Calculated properties

According to r²SCAN, intermetallic Y2Ni4Sn3 (#64) has an average Bader charge of Y of 1.62 e, an average Bader charge of Ni of -0.66 e and an average Bader charge of Sn of -0.20 e.